Within vdW-DF-cx, K1 Li1 Te1 (space group P4/nmm) (+2% strain applied along the [001] axis) is found to have a strain-induced change in total energy of 0.846 meV per atom and an axial stress under uniaxial loading (tensile positive) of 0.457 GPa.